{"compound": "In3Ga3N5As", "space_group": "Cm, monoclinic", "system": "substitutional carbon on the nitrogen site (site 4 of 5), 1 out of 15", "method": "LDA", "density of states within about 0.4 eV of the Fermi level [states/eV per atom]": 0.043}
{"compound": "C13H16N2S", "space_group": "P-1", "method": "r2SCAN+rVV10", "bulk over shear modulus": 2.08, "longitudinal sound speed [km/s]": 3.69, "transverse sound speed [km/s]": 2.00, "mean sound speed [km/s]": 2.23, "Debye temperature [K]": 315, "minimum lattice thermal conductivity [W/(m K)]": 0.96}
{"compound": "Sr3(BO3)P", "space_group": "P63/mmc", "system": "P on B's site, in the growth that favours it most", "method": "r2SCAN with HSE06 band edges", "remark": "further charges may be stable", "formation energy with Fermi level at valence band top (charge +1) [eV]": 0.42, "formation energy with Fermi level at valence band top (charge 0) [eV]": 0.69}
{"compound": "Na2Co(AsO4)(CO3)", "space_group": "P21/m, monoclinic", "method": "r2SCAN+U shifted to the HSE06 gap", "onset of direct absorption at 1 per μm [eV]": 4.40, "calculated onset above band gap [eV]": 0.37, "onset of direct absorption at 10 per μm [eV]": 4.69, "direct absorption at 589 nm [per μm]": 0.00, "efficiency of an ideal solar cell 0.5 μm thick by direct absorption [%]": 0.0}
{"compound": "VCoGe", "space_group": "F-43m, cubic", "method": "PET-OMAD-S (machine-learned potential)", "remark": "without LO-TO splitting", "top optical phonon [cm-1]": 302}
{"compound": "LaAlSe2", "space_group": "P21, monoclinic", "system": "with the lattice vectors of LaGaSe2", "method": "PBE0", "lowest optical phonon at the zone centre (negative if imaginary) [cm⁻¹]": 69.50}
{"compound": "ScZrCu2", "space_group": "Cmcm, orthorhombic", "method": "r²SCAN", "energy of formation [eV/atom]": -0.18}
{"compound": "C16H8Br2N2", "space_group": "Cc, monoclinic", "method": "r2SCAN+rVV10", "mean Bader charge (C) [e]": 0.12, "mean Bader charge (H) [e]": 0.08, "mean Bader charge (N) [e]": -1.26, "mean Bader charge (Br) [e]": 0.01}
{"compound": "(010)-oriented Pt5Pd4 surface", "space_group": "Immm, orthorhombic", "system": "12.4 Å thick", "method": "r²SCAN", "surface energy [J/m2]": 2.08}
{"compound": "(100)-oriented BaBi3 surface", "space_group": "Pm-3m, cubic", "system": "half a layer of Bi termination above BaBi", "method": "r2SCAN+rVV10", "tensile surface stress averaged over directions [N/m]": -0.1}
{"compound": "ScHfGa3", "space_group": "Cmcm, orthorhombic", "method": "r²SCAN", "unscreened plasma energy of free electrons [eV]": 4.41, "least unscreened plasma energy over polarisations [eV]": 3.08, "lowest plasmon [eV]": 15.86, "sunlight absorbed by an opaque piece [%]": 45, "daylight through a 10 nm film [%]": 25, "width of hyperbolic range [eV]": 0.00}
{"compound": "Ta2NbMo3", "space_group": "R-3m", "method": "r²SCAN", "bulk modulus [GPa]": 231}
{"compound": "cubic Na (110) deposited on hexagonal Nb2AlC (0001)", "method": "r2SCAN+rVV10", "work of separation [J/m²]": 1.48, "shortest distance across [Å]": 3.05, "contact potential [eV]": -1.84}
{"compound": "(001)-oriented Sr2La2O5 surface", "space_group": "Cmce, orthorhombic", "system": "13.6 Å thick", "method": "r2SCAN+D3(BJ)-ATM", "surface electron affinity [eV]": 1.01}
{"compound": "paraelectric hexagonal YGaO3", "method": "r²SCAN", "elastic constant (C11) [GPa]": 256, "elastic constant (C12) [GPa]": 122, "elastic constant (C13) [GPa]": 152, "elastic constant (C33) [GPa]": 260, "elastic constant (C44) [GPa]": 113}
{"compound": "GeSe monolayer on a Td-WTe2 electrode", "method": "r2SCAN+rVV10", "unrelaxed work of separation [J/m²]": 0.324, "spacing [Å]": 3.31, "work function of the contact [eV]": 4.64, "change of vacuum level on adding the sheet [eV]": 0.0921}
{"compound": "Hf3Ga2", "space_group": "P4/mbm, tetragonal", "system": "(001)-plane biaxial strain: +2%", "method": "r²SCAN", "volume [Å³/atom]": 19.2}
{"compound": "Mn3As2", "space_group": "C2/m, monoclinic", "method": "r²SCAN", "volume [Å³/atom]": 17.1}
{"compound": "gallosilicate bromide sodalite (Na4Ga3Si3O12Br)", "system": "at T = 300 K", "method": "r²SCAN", "lattice thermal conductivity [W/(m K)]": 2.6, "isotopically pure lattice thermal conductivity [W/(m K)]": 2.6, "lattice thermal conductivity in 100 nm grains [W/(m K)]": 1.6, "lattice thermal diffusivity [mm²/s]": 1.4, "isochoric heat capacity [MJ/(m³ K)]": 1.88, "heat capacity weighted anharmonic linewidth percent of frequency": 2.6}
{"compound": "PdO2", "space_group": "P42/mnm, tetragonal", "method": "r²SCAN", "remark": "the magnetic order is undecided", "net moment [μB/atom]": 0.05}
{"compound": "Cs3SbS4·H2O", "space_group": "P21/c, monoclinic", "method": "r2SCAN+rVV10", "elastic constant (C46) [GPa]": -1.5}
{"compound": "CaLaPt2Zn4", "space_group": "Amm2", "method": "r²SCAN", "field gradient Vzz (Ca) [×10²¹ V/m²]": 2.95, "field gradient's asymmetry (Ca)": 0.93, "quadrupole coupling size (Ca) [MHz]": 2.91, "highest NQR line (Ca) [MHz]": 0.566, "field gradient Vzz (La) [×10²¹ V/m²]": 6.64, "field gradient's asymmetry (La)": 0.03}
{"compound": "Lu3Ga5O12", "space_group": "Ia-3d", "system": "Mg on Lu's site", "method": "r2SCAN with HSE06 band edges", "remark": "further charges may be stable", "emission width at 300 K (electron capture at charge 0) [eV]": 0.69}
{"compound": "VRu3O8", "space_group": "Immm, orthorhombic", "method": "PBEsol", "volume [Å³/atom]": 10.2}
{"compound": "NiSi4P4", "space_group": "P1, triclinic", "method": "r²SCAN", "field gradient Vzz (Ni) [×10²¹ V/m²]": -10.0, "field gradient's asymmetry (Ni)": 0.13, "quadrupole coupling size (Ni) [MHz]": 39.3, "highest NQR line (Ni) [MHz]": 19.7}
{"compound": "Ca2Au3Al2", "space_group": "Cmcm", "method": "r²SCAN", "shear modulus [GPa]": 22.4, "Young's modulus [GPa]": 61.4, "Poisson ratio": 0.37, "density [g/cm³]": 8.06, "hydrostatic bulk modulus [GPa]": 79.8, "universal anisotropy index": 4.7}
{"compound": "Y3CuSnS7", "space_group": "P63, hexagonal", "method": "HSE06", "calculated band gap [eV]": 2.55}
{"compound": "Gd2IrO6", "space_group": "P212121, orthorhombic", "method": "r²SCAN", "volume [Å³/atom]": 13.4}
{"compound": "FeSc(AsO4)2", "space_group": "I-4m2, tetragonal", "method": "r2SCAN+U", "vibrational free energy (50 K) [meV/atom]": 75, "vibrational free energy (100 K) [meV/atom]": 74, "vibrational free energy (200 K) [meV/atom]": 66, "vibrational free energy (298 K) [meV/atom]": 50, "vibrational free energy (600 K) [meV/atom]": -31, "vibrational free energy (1000 K) [meV/atom]": -193}
{"compound": "Sr4Zr3O10", "space_group": "I4/mmm, tetragonal", "method": "r²SCAN", "bulk modulus [GPa]": 147}
{"compound": "CaAu2Sb", "space_group": "Fm-3m, cubic", "method": "r²SCAN", "interband ε2 (3 eV)": 9.7, "interband ε2 (5 eV)": 7.4}
{"compound": "(11-2)-oriented Ca3HfZr2N6 surface", "space_group": "C2/m, monoclinic", "system": "3 N termination above Ca3HfZr2", "method": "r²SCAN", "surface energy [J/m2]": 1.08}